* Ag5Cr (space group Cmmm): MS0 net magnetic moment 0.0 μB per atom